Computed values

r2SCAN predicts that Na4PbCe3S8 (space group R-3m, #166) has an electrons per atom (filled shells, S 3p) of 4.8 and a band centre from the Fermi level (filled shells, S 3p) of -2.47 eV.

r2SCAN predicts that BaAg3 (space group Pnma, #62) has an electrons per atom (filled shells, Ba 5p) of 6.0, a band centre from the Fermi level (filled shells, Ba 5p) of -14.23 eV, an electrons per atom (filled shells, Ag 4d) of 9.9 and a band centre from the Fermi level (filled shells, Ag 4d) of -4.84 eV.